Simulation summary

Within r²SCAN, Na2ZrS3 in C2/m is found to have a magnetic moment of 0.00 μB/formula unit. Li₂CuTaO₄ in C2/m was studied in r²SCAN, where its total magnetic moment equals 0.00 μB per formula unit.